First-principles data

| formula | space group | system | functional | remark | result | experiment |
|---|---|---|---|---|---|---|
| copper niobium sulfide CuNbS₃ | Pnma, no. 62 | Vac_Nb center | r2SCAN with HSE06 band edges | - | trap level Et − Ev (+1/-1) 0.61 eV; trap depth Ec − Et (+1/-1) 0.40 eV | - |
| tetragonal hafnium dioxide | - | Ni_Hf center | r2SCAN with HSE06 band edges | further charges may be stable | trap level Et − Ev (+2/-1) 1.49 eV; trap depth Ec − Et (+2/-1) 4.88 eV | - |
| intermetallic Sr₃PdGa₃ | C2/m, no. 12 | - | DFT-r2SCAN | - | Sr 4d contribution to N(EF) in states per eV per Sr atom 0.57; Pd 4d contribution to N(EF) in states per eV per Pd atom 0.21; Ga 4s contribution to N(EF) in states per eV per Ga atom 0.028; Ga 4p contribution to N(EF) in states per eV per Ga atom 1.02 | - |
| CuYBaTe₂Se | Cmcm, no. 63 | - | r2SCAN+rVV10 | without LO-TO splitting | highest Γ-point phonon frequency 182 cm^-1 | - |
| intermetallic Pd₄Au₅ | Immm, no. 71 | - | DFT-r2SCAN | - | ħω_p 5.92 eV; root-mean-square Fermi velocity 7.43 ×10⁵ m/s; λ × ρ0 11.5 ×10⁻¹⁶ Ω m²; min. plasma freq. 5.79 eV; largest principal value of ωp 6.11 eV; ρλ product along the best axis 9.83 ×10⁻¹⁶ Ω m² | - |
| film of TbMg(110) on GdScO₃(100) | - | - | r2SCAN+rVV10 with HSE06 band edges | this method failed a lab check: a barrier's change between two metals on one substrate; 4f levels left out | n-type Schottky barrier 1.63 eV; p-type Schottky barrier 4.65 eV | - |
| lithium tetrahydroberyllate | P2₁/c, no. 14 | electrons as charge carriers | HSE06 + spin-orbit coupling | - | (S²σ/τ)_max at room temperature 3.7 ×10¹⁰ W/(m K² s); (S²σ/τ)_max at T = 600 K 10 ×10¹⁰ W/(m K² s); (S²σ/τ)_max at T = 900 K 16 ×10¹⁰ W/(m K² s) | - |
| intermetallic Sc₃Rh₄Al | P4/mmm, no. 123 | - | DFT-r2SCAN | - | formation energy from the elements -1.1 eV per atom | - |
| HfCuGaAl | Pmmm | - | DFT-r2SCAN | - | occupation n_5d per Hf atom 3.5; occupied Hf 5d band center relative to the Fermi level -2.43 eV; occupation n_3d per Cu atom 9.7; occupied Cu 3d band center relative to the Fermi level -3.21 eV; occupation n_4s per Ga atom 1.0; occupied Ga 4s band center relative to the Fermi level -6.95 eV | - |
| intermetallic Sr₈RhPt₂ | C2/m, no. 12 | - | DFT-r2SCAN | - | mean Bader charge on strontium atoms 0.99 e; mean Bader charge on rhodium atoms -2.90 e; mean Bader charge on platinum atoms -2.51 e | - |
| calcium lanthanum hafnium arsenide CaLa₂HfAs₄ | P2/m, no. 10 | - | r2SCAN+rVV10 | - | nearest-neighbour bond length d(Hf–As) 2.77 Å; nearest-neighbour bond length d(Ca–As) 2.92 Å; nearest-neighbour bond length d(La–As) 2.98 Å | - |
| intermetallic FePd₁₄Al | P4/mmm, no. 123 | - | r2SCAN + spin-orbit coupling | - | magnetic anisotropy energy density -0.31 MJ/m³; magnetocrystalline energy -0.46 meV per magnetic atom; spin magnetization 0.32 T | - |
| silver copper vanadium oxide AgCuVO₄ | Pnma, no. 62 | - | DFT-r2SCAN | - | nearest-neighbour bond length d(V–O) 1.68 Å; nearest-neighbour bond length d(Cu–O) 1.92 Å; nearest-neighbour bond length d(Ag–O) 2.29 Å | - |
| BaSrH3Br | P3m1 | - | r2SCAN + spin-orbit coupling | - | energy separation of the spin-split valence bands 0.00 meV; SOC-induced conduction-band spin splitting 0.00 meV | - |
| Sc2OsPd | P4/mmm | - | HSEsol | - | atomic volume 17 Å3/atom | - |
| barium magnesium cadmium antimonide BaMgCdSb₂ | Pnma, no. 62 | temperature: 300 | Boltzmann equation in r2SCAN | - | average κL at room temperature (BTE, r2SCAN) 0.85 W/(m·K); κ_lat along the lowest-conductivity axis (T = 300 K, BTE, r²SCAN) 0.59 W/(m·K); κL anisotropy (max/min) at room temperature from the r²SCAN phonon BTE 2.12; average phonon linewidth-to-frequency ratio at room temperature from the Boltzmann transport equation with r2SCAN 2.55 %; wave-like tunneling fraction of the lattice thermal conductivity at room temperature from the Boltzmann transport equation with r2SCAN 13.28 % | - |
| (010) Sn₅O₁₀P₂ surface | P-1, no. 2 | terminated by O over O and 2 Sn | DFT-r2SCAN | - | surface formation energy 0.3 J/m^2 | - |
| strontium manganese oxide Sr₇Mn₄O₁₃ | P2₁/c, no. 14 | - | r2SCAN+U | - | theoretical density 5.11 g/cc; energy relative to competing phases 25 meV atom⁻¹ | - |
| europium aluminum fluoride EuAlF₆ | Fm-3m, no. 225 | - | DFT-r2SCAN | - | conduction-band effective mass 24.00 m₀ | - |
| Mg3Pd2PtIn3 | P-62m | - | DFT-r2SCAN | - | density of states at the Fermi level with spin-orbit coupling 0.31 per eV per atom | - |
| Al₀.₈₁₂₅Ga₀.₁₈₇₅Sb/InAs₀.₆₂₅Sb₀.₃₇₅, (001) orientation, at the in-plane lattice constant of GaSb | - | - | HSE06 + spin-orbit coupling | a layer has next to no gap | conduction-band offset (InAs₀.₆₂₅Sb₀.₃₇₅ minus Al₀.₈₁₂₅Ga₀.₁₈₇₅Sb) -1.209 eV; valence-band offset (Al₀.₈₁₂₅Ga₀.₁₈₇₅Sb minus InAs₀.₆₂₅Sb₀.₃₇₅) -0.140 eV; calculated Eg(Al₀.₈₁₂₅Ga₀.₁₈₇₅Sb) 1.371 eV; calculated Eg(InAs₀.₆₂₅Sb₀.₃₇₅) 0.022 eV | - |
| Pb₄O₂SBr₂ | C2/m, no. 12 | - | MACE-MPA-0 (machine-learned potential) | - | G_VRH 11.22 GPa; VRH Young's modulus 29.72 GPa; Poisson's ratio νH in the Hill approximation 0.325; isotropic aggregate VP 2.432 km/s; transverse elastic wave velocity in the polycrystal 1.240 km/s; Debye temperature derived from elastic moduli 138.5 K | - |
| calcium magnesium palladium arsenide Ca₂MgPd₄As₃ | P-4m2, no. 115 | - | DFT-r2SCAN | - | width of the photon-energy range with hyperbolic dispersion 0.00 eV; mean interband ε″ (800–2500 nm) 31 | - |
| AlGa₂As₂Sb₅ | R3m, no. 160 | - | r2SCAN+rVV10 | - | average DOS within approximately ±0.2 eV of the Fermi level 0.131 states/eV per atom | - |
| Cs2Pb2Br5F | Amm2 | - | r2SCAN+rVV10 | - | effective mass of holes in the a direction 0.18 m₀; c-axis hole mass mh,c 0.27 m₀; hole effective mass along [010] 0.68 m₀ | - |
| gadolinium yttrium oxide Gd₅Y₃O₁₂ | I2₁2₁2₁, no. 24 | (101) face, terminated by YO₃ over 2 Gd, from the bulk band edges | DFT-HSE06 | - | surface ionization energy 5.6 eV | - |
| calcium zirconium tin oxide Ca₂ZrSnO₆ | R3, no. 146 | - | DFT-r2SCAN | - | phonon frequency ω of the mode with the highest Raman intensity 532 cm^-1; area % of the strongest Raman peak 18; Raman efficiency of the strongest peak 43 ×10⁻⁹ per cm per sr; total Raman scattering efficiency 240 ×10⁻⁹ per cm per sr; average high-frequency dielectric constant ε∞ 3.96 | - |
| Cs2NiCo3F12 | C2/m | - | r2SCAN+U shifted to the HSE06 gap | - | long-wavelength limit of the optical refractive index n∞ 1.63; optical permittivity ε_opt 2.66; n at 589 nm 1.74; long-wavelength birefringence 0.096; optical birefringence at 589 nm 0.195; threshold energy for direct absorption of 1 per micrometer 2.25 eV | - |
| BaB₂S₆ | Cmce, no. 64 | - | DFT-r2SCAN | - | c-axis hole mass mh,c 0.73 m₀; effective mass of holes in the a direction 0.85 m₀; hole effective mass along [010] 1.9 m₀ | - |
| Mg₄TeSe₃ | R3m, no. 160 | Hᵢ center | DFT-HSE06 | - | trap level Et − Ev (+1/-1) 0.98 eV; trap depth Ec − Et (+1/-1) 1.47 eV | - |
| intermetallic Be₂Ti | P6/mmm, no. 191 | - | DFT-r2SCAN | - | theoretical density 3.211 g/cc; average nearest-neighbor distance ⟨dNN⟩ 2.283 Å; lattice parameter along the a axis 3.701 Å; c 2.872 Å; average Ti-site bond length (12 nearest neighbors) 2.575 Å | Be2Ti (Fd-3m): density = 3.23 g/cm³ |
| BaEu4Ca | P4/mmm | - | SevenNet-l3i5 (machine-learned potential) | - | lowest zone-centre optic mode frequency (negative when imaginary) 24.32 cm^-1 | - |